Simulation summary

r2SCAN with HSE06 band edges run on Ba5N6Si2 (P2_12_12_1, No. 19), V_N center, at (0.16, 0.74, 0.71), Wyckoff 4a (remark: further charges may be stable) finished: (3+/2+) level relative to the valence band maximum = 0.89 eV, (3+/2+) level's depth below the conduction band minimum = 1.58 eV, (2+/+) level relative to the valence band maximum = 1.21 eV, (2+/+) level's depth below the conduction band minimum = 1.26 eV
r2SCAN with HSE06 band edges run on BaMgO8Si2Sr2 (P-3m1, No. 164), Li_Sr center (remark: further charges may be stable) finished: (0/−) level relative to the valence band maximum = 1.33 eV, (0/−) level's depth below the conduction band minimum = 5.33 eV
PBE0 run on baddeleyite (zirconium dioxide), (V_Zr + H_i) complex (remark: the host may rearrange around v_Zr–H_i(-5); v_Zr–H_i(-5) may not be converged; at or just beyond a band edge in HSE06) finished: (3−/5−) level relative to the valence band maximum = 5.62 eV, (3−/5−) level's depth below the conduction band minimum = 0.35 eV
r2SCAN with HSE06 band edges run on AsCu4KS4 (P2_1, No. 4), Cu_As center finished: (2−/4−) level relative to the valence band maximum = 2.11 eV, (2−/4−) level's depth below the conduction band minimum = 0.14 eV
r2SCAN with HSE06 band edges run on Au2F8Mg (P2_1/c, No. 14), F_i center finished: (0/−) level relative to the valence band maximum = 2.48 eV, (0/−) level's depth below the conduction band minimum = 1.71 eV
DFT-HSE06 run on Ag2InGaSe4 (I-4), Mn on Ga's site finished: (0/−) level relative to the valence band maximum = 0.27 eV, (0/−) level's depth below the conduction band minimum = 0.92 eV
DFT-HSE06 run on bismuth titanate (Pc, No. 7), Bi_i center (remark: further charges may be stable; From another starting structure this defect rearranged the whole cell, so a lower form exists, its energies are upper limits, and its levels may be wrong) finished: (3+/+) level relative to the valence band maximum = 2.79 eV, (3+/+) level's depth below the conduction band minimum = 1.04 eV, (+/−) level relative to the valence band maximum = 3.27 eV, (+/−) level's depth below the conduction band minimum = 0.56 eV
r2SCAN+rVV10 with HSE06 band edges run on Cl6Cs2LiSc (R-3m, No. 166), Mg_Sc center, at (0, 0, 0), Wyckoff 3a (remark: further charges may be stable) finished: (0/−) level relative to the valence band maximum = 1.62 eV, (0/−) level's depth below the conduction band minimum = 3.79 eV
DFT-HSE06 run on melt-quenched amorphous O-Hf (33.3 at.% Hf, balance O), F_O center, site-averaged (remark: this method failed its lab check; a learned potential made the glass) finished: (0/−) level relative to the valence band maximum = 4.74 eV, (0/−) level's depth below the conduction band minimum = 0.87 eV, (+/−) level relative to the valence band maximum = 4.81 eV, (+/−) level's depth below the conduction band minimum = 0.80 eV
r2SCAN+rVV10 with HSE06 band edges run on Cl2NbSe2 (P-1, No. 2), F_Cl center, Wyckoff site 2i, x = 0.16, y = 0.99, z = 0.78 (remark: further charges may be stable) finished: (+/0) level relative to the valence band maximum = 0.16 eV, (+/0) level's depth below the conduction band minimum = 1.72 eV
DD-RSH-CAM run on Ba2InGaO5 (Imma), K on Ba's site (remark: further charges may be stable) finished: (+/0) level relative to the valence band maximum = 0.50 eV, (+/0) level's depth below the conduction band minimum = 3.62 eV, (0/−) level relative to the valence band maximum = 0.83 eV, (0/−) level's depth below the conduction band minimum = 3.30 eV
DD-RSH-CAM run on PrInO3 (Pnma), Mg on Pr's site (remark: 4f levels left out) finished: (+/−) level relative to the valence band maximum = 1.48 eV, (+/−) level's depth below the conduction band minimum = 3.77 eV
DD-RSH-CAM run on InMgS4Y (Imma, No. 74), Li_Mg center finished: (3+/−) level relative to the valence band maximum = 0.91 eV, (3+/−) level's depth below the conduction band minimum = 1.31 eV
r2SCAN+rVV10 with HSE06 band edges run on Mg4Se6Sn (Cc, No. 9), F_Se center, at (0.12, 0.27, 0.29), Wyckoff 4a finished: (+/−) level relative to the valence band maximum = 1.44 eV, (+/−) level's depth below the conduction band minimum = 1.24 eV
r2SCAN with HSE06 band edges run on Ca2O4Ti (Pnma, No. 62), Ti_i center (remark: further charges may be stable) finished: (4+/3+) level relative to the valence band maximum = 2.35 eV, (4+/3+) level's depth below the conduction band minimum = 3.49 eV, (3+/2+) level relative to the valence band maximum = 3.30 eV, (3+/2+) level's depth below the conduction band minimum = 2.53 eV, (2+/+) level relative to the valence band maximum = 3.97 eV, (2+/+) level's depth below the conduction band minimum = 1.86 eV
DFT-HSE06 run on 4H-silicon carbide, (P_Si + P_Si) complex finished: (2+/+) level relative to the valence band maximum = 2.81 eV, (2+/+) level's depth below the conduction band minimum = 0.33 eV, (+/0) level relative to the valence band maximum = 3.04 eV, (+/0) level's depth below the conduction band minimum = 0.10 eV